First-principles data

With MACE-MPA-0 (machine-learned potential), we obtain for BaSr<sub>2</sub>ZnTe<sub>4</sub> (space group P2/m, #10) (remark: without LO-TO splitting) a highest zone-center phonon frequency of 153 cm⁻¹.

With hybrid DFT (HSE06), we obtain for the (1-10) Lu<sub>3</sub>CuO<sub>6</sub> surface (space group P-1, #2) (terminated by O over O and O, from the bulk band edges) a surface ionization energy of 7.04 eV.